When Ti$_3$Au$_2$Ga [P4/mmm, No. 123] (fixed Ti$_3$Pt$_2$Ga cell) is calculated with HSE06, the DOS near E$_F$ (about ±0.2 eV) is 0.774 states/eV per atom.
We ran r2SCAN on Cu$_3$S$_2$ [R32, No. 155] and found that its lowest zone-center optical phonon frequency (negative if imaginary) is 113.7 cm⁻¹.
We ran PBEsol on NbZn$_2$In [P4/mmm, No. 123] (fixed NbZn$_2$Al cell) and found that its compression modulus is 199 GPa.
We ran r²SCAN+rVV10 on Sr$_5$CaSe$_6$ [C2/m, No. 12] (absolute temperature 300 K) and found that its phononic part of the thermal conductivity for heat flow along the crystallographic a axis is 9.0 W/(m K), its κ$_L$ along b is 8.3 W/(m K) and its lattice thermal conductivity along the c axis is 9.0 W/(m K).